| crystal | symmetry | theory | remark | result |
|---|---|---|---|---|
| K2Ti2Sn2O7 | P-3m1, #164 | r²SCAN+rVV10 | - | magnetic moment 0.00 μB per formula unit |
| spinel NiFe2O4 | Fd-3m | DFT-r2SCAN | - | total magnetic moment per formula unit 0.00 μB |
| Ba3Fe2PbO9 | P-3m1, #164 | PBEsol+SOC | not the ground state | magnetic moment per formula unit 7.82 μB |
| AlTaO4 | Pbcn | r²SCANh | - | total magnetic moment 0.00 μB/formula unit |
| MnAlF5 | C2/c, #15 | r²SCAN+U | - | net moment 0.00 μB/formula unit |
| cobalt(I) fluoride | Fm-3m, #225 | r²SCAN+U | - | total spin moment per formula unit 0.00 μB |
| cadmium aluminum selenide | I-42m, #121 | HSE06+D3 | - | total magnetic moment 0.00 μB per formula unit |
| PtInGe | Cmce, #64 | DFT-r2SCAN | - | total spin moment 0.00 μB/formula unit |